Simulation summary

Crystal; Space group; System; observed; Theory; Remark; Result
RhZrTe2; P2_1/c; -; -; r2SCAN+rVV10; -; volume 25.5 Å³ per atom
LaZr2Pt; P4_2/nbc; -; -; DFT-r2SCAN; the magnetic order is undecided; net magnetic moment 0.00 μB per atom
RbPuSe4; P4/nbm; -; -; r2SCAN+rVV10; -; "mean Bader basin volume (Rb) 28.8 Å³; mean Bader basin volume (Pu) 20.6 Å³; mean Bader basin volume (Se) 30.4 Å³"
KTl4Np3O12; I4/mmm; -; -; r2SCAN+U; -; "energy above hull 40 meV/atom; density 8.68 g/cm³"
HfIrGa2; Cmcm; -; -; DFT-r2SCAN; -; "plasma frequency 4.37 eV; rms Fermi velocity 5.85 ×10⁵ m/s; resistivity times mean free path 16.4 ×10⁻¹⁶ Ω m²; lowest plasma frequency 3.39 eV; highest plasma frequency 5.28 eV; resistivity times mean free path along best axis 11.3 ×10⁻¹⁶ Ω m²"
CoPt3Sb8; R-3; -; -; DFT-r2SCAN; -; "states at the Fermi level per eV per atom of its element (Co 3d) 0.44; states at the Fermi level per eV per atom of its element (Pt 5d) 0.048; states at the Fermi level per eV per atom of its element (Sb 5s) 0.016; states at the Fermi level per eV per atom of its element (Sb 5p) 0.32"
Ag2TeS; P1; substitutional Pt on the Ag site (site 3 of 4), substituted fraction x = 1/16; -; DFT-PBEsol; -; substitution energy -0.07 eV
LaCoSi; P4/nmm; double counting: fixed, bands: pbesol, kelvin: 600; -; PBEsol+DMFT at 600 K with a fixed double counting; -; magnetic ions' share of the states at the poorer edge of the gap by DMFT, taken as 0 if there is no gap or a wide band sets it 0.00 %
ZnN6; C2; -; ZnN6 (phase not stated): formation enthalpy 50.8 kcal/mol, or 0.315 eV/atom; DFT-r2SCAN; doubtful: two programs disagree under PBEsol; formation energy 0.40 eV per atom
a-Sn–As–Te–Se (14 at.% Sn, 5 at.% As, 9 at.% Te and 72 at.% Se); -; -; -; r2SCAN+rVV10; "a learned potential made the glass; its conductivities tend to be high"; "Cahill-Pohl minimum thermal conductivity at 300 K 0.24 W/(m K); Cahill-Pohl minimum thermal conductivity at high temperature 0.24 W/(m K); longitudinal speed of sound 2.09 km/s; transverse speed of sound 1.10 km/s"
La2Fe9Al; Cmmm; -; -; DFT-r2SCAN; -; states at the Fermi level 0.87 per eV per atom
Ti5Sn3O; P6_3/mcm; -; -; isotropic Eliashberg theory in r2SCAN; -; superconducting temperature by isotropic Eliashberg theory 0.3 K
SrMg2Ga2N4; Cm; mobile electrons; -; HSE06 + SOC; -; "Seebeck coefficient at 300 K (doping 1e+18 per cm³) -304 μV/K; Seebeck coefficient at 300 K (doping 1e+19 per cm³) -129 μV/K; Seebeck coefficient at 300 K (doping 1e+20 per cm³) -34 μV/K"
PtCu3Au4; C2/m; -; -; DFT-r2SCAN; -; "colour CIELAB (L*) 84; colour CIELAB (a*) 0.00; colour CIELAB (b*) 5; colour CIELAB (C*) 5"
PbTlSeBr; R3m; -; -; DD-PBE0; -; computed band gap 1.38 eV
Sr3O2(SO4); P2_1/c; -; -; DFT-r2SCAN; -; computed least direct gap 4.10 eV
Hg2SnBr8; C2/m; -; -; r2SCAN+rVV10; -; "mean Bader basin volume (Hg) 26.4 Å³; mean Bader basin volume (Sn) 14.9 Å³; mean Bader basin volume (Br) 36.3 Å³"
Ir2ZnSi; P4/mmm; (102)-oriented surface; -; DFT-r2SCAN; -; adsorption energy of whole H2O in r2SCAN -0.38 eV
Na6Si2O7; P2/c; -; -; evGW0@PBEsol; -; computed smallest direct gap 6.482 eV
Ni3PtSi4; Pmm2; -; -; DFT-r2SCAN; -; "interband ε2 (0.5 eV) 20; interband ε2 (0.75 eV) 28; interband ε2 (1 eV) 24; interband ε2 (1.25 eV) 22; interband ε2 (1.5 eV) 22; interband ε2 (2 eV) 23"
Cs2PaCl2F4; C2/m; -; -; r2SCAN+rVV10; -; "electron density of states mass 17 m_e; effective density of conduction states at 300 K 1.7e+21 per cm³; distance to the next conduction band of its spin 0.17 eV; distance to the conduction bottom of the other spin 0.32 eV; hole density of states mass 18 m_e; effective density of valence states at 300 K 1.9e+21 per cm³"
wurtzite AlN; P6_3mc; Ti-O pair (Ti_Al–O_N); -; PBE0; -; "transition level above valence band (+2/+1) 2.87 eV; transition level above valence band (+1/0) 4.42 eV; transition level above valence band (0/-1) 5.67 eV"
V4AlC3 MAX phase; P6_3/mmc; -; -; DFT-r2SCAN; -; "electron phonon coupling lambda 0.23; three lowest branches share of lambda 10 %; superconducting temperature 0.00 K; superconducting temperature anisotropic 0.00 K; Sommerfeld coefficient with phonon enhancement 8.9 mJ/(K² mol of formula units); states of both spins at Fermi level 0.38 per eV per atom"
Magnéli phase V3O5; P2/c; (001)-oriented surface; -; DFT-r2SCAN; -; surface energy 1.19 J/m²
SrFeCmO4; I4mm; -; -; r2SCAN+U; -; distance to the next valence band of its spin 0.19 eV
Ti2VCu; P4_2/mmc; -; -; DFT-HSE06; -; lowest optical phonon at the zone centre (negative if imaginary) 122.2 cm⁻¹
Rb3Ba2PaS6; C2/m; -; -; DFT-HSE06; -; computed band gap 3.36 eV
Ba3AlSbO7; I4mm; -; -; DFT-HSE06; -; computed band gap 2.97 eV
Na2UO4; Pbam; (100) surface, 8.5 Å film; -; DFT-r2SCAN; -; surface energy 0.59 J/m²
Zr2SSeTe2; Pm; -; -; LDA+SOC; -; density of states within about 0.2 eV of the Fermi level 0.198 states/eV per atom
TiTaMoAl; Pmmm; -; -; DFT-HSE06; -; lowest optical phonon at the zone centre (negative if imaginary) 141.2 cm⁻¹
Si2O3Se; Ima2; (110)-oriented surface; -; DFT-r2SCAN; -; surface energy 1.13 J/m²